DFT-r2SCAN run on InScN2 (P3m1) finished: cell volume = 178.3 Å³, number of formula units Z = 3